With DFT (PBEsol), we obtain for Pb7O4(BO3)Br3 (C2/c) a conventional cell volume (144 atoms) of 3038 Å³ and a volume per atom of 21.10 Å³.
Calculations on Pb4H6Cl10Si4 (P-1) with r2SCAN+rVV10 yield a conventional cell volume (24 atoms) of 604.4 Å³.
Calculations on C4H4N4Cl2 (P21/c) with r2SCAN+rVV10 yield a conventional cell volume (28 atoms) of 317.5 Å³ and a volume per atom of 11.34 Å³.
Calculations on AgAlSi2As4 (I-4) with HSE06 hybrid DFT yield a conventional cell volume of 356.5 Å³ and a number of formula units Z of 2.
With DFT (PBEsol), we obtain for CuAu-ordered InGaSb2 a conventional cell volume of 126.2 Å³ and a number of formula units Z of 1.
With r2SCAN+U+rVV10, we obtain for CsRbFeBr4 (P-1) a conventional cell volume of 499.0 Å³, a number of atoms in the cell of 14 and a volume per atom of 35.64 Å³.
With rVV10, we obtain for SnSiTe3 (P-31m) a conventional cell volume (Z = 2) of 324.7 Å³.
Calculations on TaZr3SnO10 (R3m) with MACE-MPA-0 (machine-learned potential) yield a conventional cell volume (hexagonal axes, 45 atoms) of 518.4 Å³.
With r2SCAN meta-GGA, we obtain for Hf2Zr2CN3 (Cmmm) a conventional cell volume (16 atoms) of 193.0 Å³.
Calculations on LiNbO3 (LN) (C2/m) with vdW-DF-cx yield a conventional cell volume of 237.6 Å³, a number of atoms in the cell of 20 and a volume per atom of 11.88 Å³.
Calculations on RbIn2BrCl2 (Immm) with optB86b-vdW yield a conventional cell volume (Z = 2) of 413.2 Å³.
With DFT (PBEsol), we obtain for MnCuAlSn (P4mm) a conventional cell volume of 59.96 Å³, a number of atoms in the cell of 4 and a volume per atom of 14.99 Å³.
Calculations on B2NP (R-3m) with rev-vdW-DF2 yield a conventional cell volume (hexagonal axes, Z = 3) of 94.52 Å³ and a volume per atom of 7.877 Å³.
Calculations on YScAu2Ga2 (P-3m1) with r2SCAN meta-GGA yield a conventional cell volume (Z = 1) of 117.3 Å³.
Calculations on NaMnCd3P3 (R3m) with r2SCAN+rVV10 yield a conventional cell volume (hexagonal axes) of 514.8 Å³, a number of atoms in the cell of 24 and a volume per atom of 21.45 Å³.
Calculations on B2 IrAl (Pm-3m) with revPBE+D3 yield a conventional cell volume (Z = 1) of 26.20 Å³ and a volume per atom of 13.10 Å³.
Calculations on SrGeSe2 (C2/c) with r2SCAN+rVV10 yield a conventional cell volume of 451.4 Å³ and a number of formula units Z of 4.
Calculations on Y6In2CN (P4/mmm) with DFT (PBEsol) yield a conventional cell volume of 223.2 Å³, a number of atoms in the cell of 10 and a volume per atom of 22.32 Å³.
Calculations on In3Al3GaP2As5 (Cm) with r2SCAN meta-GGA yield a conventional cell volume of 681.9 Å³ and a number of atoms in the cell of 28.
With SOGGA, we obtain for cubic strontium ferrate(IV) a conventional cell volume of 54.30 Å³ and a number of formula units Z of 1.
Calculations on NbNi3Ge2 (P63/mmc) with r2SCAN meta-GGA yield a conventional cell volume (12 atoms) of 154.0 Å³.
Calculations on PbO2 (lead(IV) oxide) (Pnma) with r2SCAN meta-GGA yield a conventional cell volume (Z = 4) of 160.9 Å³.
Calculations on ScF3 (scandium trifluoride) (Pm-3m) with r2SCAN+rVV10 yield a conventional cell volume of 65.04 Å³ and a number of atoms in the cell of 4.
Calculations on SrSn2As2 (C2/m) with r2SCAN+rVV10 yield a conventional cell volume of 275.0 Å³ and a number of formula units Z of 2.